Calculated properties

r2SCAN+rVV10 predicts that TlCaHgBr5 in C2/c, no. 15 has an energy above the convex hull of 52 meV per atom, a crystal binding energy relative to isolated atoms of 2.86 eV/atom, a ρ_calc of 5.13 g cm⁻³ and a ΔE_f with SOC of -1.242 eV/atom. r2SCAN+rVV10 predicts that LiIn2NpCl6 in C2/m, no. 12 has an energy above the convex hull of 63 meV per atom, a crystal binding energy relative to isolated atoms of 3.75 eV/atom, a ρ_calc of 4.19 g cm⁻³ and a ΔE_f with SOC of -1.752 eV/atom. r²SCAN gives TcAlGe in I4mm, no. 107 an energy above the convex hull of 0.0 meV per atom, a crystal binding energy relative to isolated atoms of 5.04 eV/atom and a ρ_calc of 7.75 g cm⁻³. r2SCAN+rVV10 gives C13H21NO3 in P21, no. 4 an energy above the convex hull of 122 meV per atom, a crystal binding energy relative to isolated atoms of 4.55 eV/atom and a ρ_calc of 1.28 g cm⁻³. r²SCAN predicts that Sr2CaTi3O9 in P4/mmm, no. 123 has an energy above the convex hull of 23 meV per atom, a crystal binding energy relative to isolated atoms of 6.45 eV/atom and a ρ_calc of 4.73 g cm⁻³. r²SCAN predicts that CsPu2F8 in C2/m, no. 12 has an energy above the convex hull of 0.0 meV per atom, a crystal binding energy relative to isolated atoms of 5.20 eV/atom, a ρ_calc of 7.10 g cm⁻³ and a ΔE_f with SOC of -3.898 eV/atom. r²SCAN predicts that Sr4Hf3O10 in I4/mmm has an energy above the convex hull of 30 meV per atom, a crystal binding energy relative to isolated atoms of 6.76 eV/atom, a ρ_calc of 7.05 g cm⁻³ and a ΔE_f with SOC of -3.541 eV/atom. r2SCAN+rVV10 predicts that Rb4GeSe4 in P42/nmc has an energy above the convex hull of 19 meV per atom, a crystal binding energy relative to isolated atoms of 3.19 eV/atom and a ρ_calc of 3.78 g cm⁻³. r²SCAN gives CsS2AtO8 in C2/m, no. 12 an energy above the convex hull of 0.0 meV per atom, a ρ_calc of 3.88 g cm⁻³ and a ΔE_f with SOC of -1.371 eV/atom. r2SCAN+rVV10 gives RbNa2PuI6 in R3 an energy above the convex hull of 44 meV per atom, a crystal binding energy relative to isolated atoms of 3.02 eV/atom, a ρ_calc of 4.48 g cm⁻³ and a ΔE_f with SOC of -1.447 eV/atom. r2SCAN+rVV10 gives SiP in R-3m, no. 166 an energy above the convex hull of 0.0 meV per atom, a crystal binding energy relative to isolated atoms of 4.35 eV/atom and a ρ_calc of 2.39 g cm⁻³. When SiP (Cmc21) is measured, the density is 2.4 g/cm³ (powder). r²SCAN gives Na2MoF8 in P1, no. 1 an energy above the convex hull of 0.0 meV per atom, a crystal binding energy relative to isolated atoms of 4.17 eV/atom and a ρ_calc of 3.50 g cm⁻³.